Within HISS, the (100) surface of Ti4CO5 (space group C2/m) (12.2 Å film) is found to have a DOS within ~0.2 eV of EF of 0.136 states/eV per atom.
BaS2 (space group I4/mcm) was studied in r²SCAN, where its formation enthalpy equals -1.66 eV/atom.
Within PET-MAD-S 1.6+D3(BJ) (machine-learned potential), rhombohedral Na4ZnSb2 (space group R-3m, #166) (remark: without LO-TO splitting) is found to have a highest Γ-point phonon frequency of 301 cm-1.
Within r²SCAN, monoclinic LaAg2In3 (space group C2/m, #12) is found to have a plasma frequency of 3.56 eV, a root-mean-square Fermi velocity of 5.39 ×10⁵ m/s, a bulk resistivity × electron mean free path of 21.9 ×10⁻¹⁶ Ω m², a smallest intraband plasma frequency of 2.57 eV, a maximum plasma frequency of 4.53 eV and a ρλ product along the best axis of 14.2 ×10⁻¹⁶ Ω m².
CO2 (space group P42/mnm) was studied in LAK, where its computed smallest valence-to-conduction band gap at the same k-point equals 7.250 eV.
Within r²SCAN, Sc4Co2Ru (space group R-3m) (remark: With all its spins parallel, the crystal lies 3.9 meV per spin above this order in r2SCAN, which is far less than in the model. So its spins don't follow the model, and none of these values can be relied on) is found to have a paramagnetic Curie–Weiss temperature of -73 K.
hexagonal Re (0001) on orthorhombic Sr3GeO (100) was studied in r²SCAN+rVV10 (remark: this method failed a lab check: work of separation), where its work per unit area to separate the interface into two free surfaces equals 1.61 J m⁻².
a rhombohedral Ti2ZnSb3(0001) slab (space group R3m, #160) was studied in r²SCAN, where its E_ads(H) from r2SCAN equals -0.15 eV, its r2SCAN-calculated adsorption energy E_ads for CH3 equals 0.30 eV and its r2SCAN adsorption energy of H relative to that of CH3 equals -0.45 eV.
SrFeTa2N4 (space group Cmcm) was studied in r²SCAN, where its mean atomic volume equals 11.7 Å³ per atom.
triclinic C11H23Cl2NSi2Ti (space group P-1, #2) was studied in r²SCAN+rVV10, where its formation enthalpy equals -0.34 eV/atom.
monoclinic BaAu2As2 (space group C2/m, #12) was studied in r²SCAN, where its arsenic 4p occupation number per atom equals 3.9 and its occupied As 4p band centre relative to EF equals -3.57 eV.
Within r²SCAN+rVV10, rhombohedral K2Pb(OH)6 (potassium hexahydroxoplumbate(IV)) (space group R-3, #148) is found to have a bulk modulus of 42 GPa.
tetragonal Ba2CrWO6 (space group I4/mmm, #139) (at 600 K) was studied in r²SCAN+U, where its lattice contribution to the thermal conductivity along a within one grain of size 100 nm equals 2.4 W/m·K, its intragrain lattice thermal conductivity along b for a grain size of 100 nm equals 2.4 W/m·K and its intragranular κ_lat along the c axis (grain size 100 nm) equals 1.4 W/m·K.
K2CaH3F (space group Immm) was studied in r²SCAN, where its effective mass of electrons equals 0.87 m_0.
Within r²SCAN, orthorhombic La2ZnO4 (space group Pnma, #62) is found to have an rms vibrational amplitude of lanthanum along a single axis at T = 0 K of 0.033 Å, an rms vibrational amplitude of zinc along a single axis at T = 0 K of 0.045 Å and an rms vibrational amplitude of oxygen along a single axis at T = 0 K of 0.061 Å.
rhombohedral Sr2AgO2I (space group R-3m, #166) (on the lattice of Sr2AgO2Br) was studied in r²SCAN (remark: without LO-TO splitting), where its highest Γ-point phonon frequency equals 568 cm-1.
tetragonal RuPdAl2 (space group P4/mmm, #123) was studied in r²SCAN, where its plasma frequency equals 5.32 eV, its root-mean-square Fermi velocity equals 8.73 ×10⁵ m/s, its bulk resistivity × electron mean free path equals 15.5 ×10⁻¹⁶ Ω m², its smallest intraband plasma frequency equals 4.47 eV, its maximum plasma frequency equals 5.69 eV and its ρλ product along the best axis equals 13.1 ×10⁻¹⁶ Ω m².
Within GGA-PBEsol, monoclinic Ba4SiGeS4Se4 (space group Pm, #6) is found to have an orientationally averaged electronic relative permittivity εr,∞ of 5.641 and a n∞ (orientational average) of 2.375.
trigonal NbWSe2Te2 (space group P3m1, #156) was studied in rVV10, where its softest optical mode frequency at q = 0 (negative if unstable) equals 18.97 cm-1.
Within r²SCAN+rVV10, hexagonal RhIn6Bi2 (space group P-62m, #189) is found to have an electronic DOS at the Fermi energy of 0.40 per eV per atom.
Within r²SCAN, monoclinic Li3SbO4 (lithium orthoantimonate) (space group P2/c, #13) is found to have a vibrational free energy at 50 K of 71 meV atom⁻¹, a vibrational free energy at 100 K of 71 meV atom⁻¹, a vibrational free energy at 200 K of 64 meV atom⁻¹, a vibrational free energy at 298 K of 51 meV atom⁻¹, a vibrational free energy at 600 K of -24 meV atom⁻¹ and a vibrational free energy at 1000 K of -178 meV atom⁻¹.
AgSnGeO5 (space group C2/c) was studied in HSE, where its magnitude of the largest Ag magnetic moment within atomic spheres equals 0.50 μB and its magnitude of the largest O magnetic moment within atomic spheres equals 0.21 μB.
a WSTe/MoTeSe van der Waals heterostructure was studied in r²SCAN+rVV10 with HSE06 band edges, where its barrier height for electrons going from MoTeSe to WSTe equals 1.117 eV.
BiMg2VO6 (space group Pnma) was studied in HSE, where its high-frequency relative permittivity equals 3.55.